When Li2Sr5Ca10Si4S18 (space group P3m1) is calculated with r²SCAN+rVV10, the cell volume V is 906.8 Å³ and the number of atoms in the cell is 39. When CsRb2Hg2Br7 (space group I4/mmm) is calculated with r²SCAN+rVV10, the cell volume V (24 atoms) is 853.2 Å³. We ran DFT-HSE06 on SrTiF6 (space group R-3m) and found that its cell volume V (hexagonal axes) is 317.1 Å³, its number of formula units Z is 3 and its volume per atom is 13.21 Å³. When Y2Sc3N5 (space group R-3m) is calculated with DFT-PBEsol, the cell volume V (hexagonal axes, Z = 3) is 371.6 Å³. We ran PET-OMAD-S (machine-learned potential) on Sn6Si3Ge (space group Cm) and found that its cell volume V is 565.7 Å³ and its number of formula units Z is 2. We ran DFT-PBE on HfZrTi2O8 (space group C222) and found that its cell volume V is 312.9 Å³ and its number of formula units Z is 2. When InLuGe2O7 (space group C2/m) is calculated with MACE-MPA-0 (machine-learned potential), the cell volume V (Z = 4) is 597.0 Å³. When Ti2Pt2InBi (space group I-42d) is calculated with AM05, the cell volume V is 482.3 Å³ and the number of formula units Z is 4.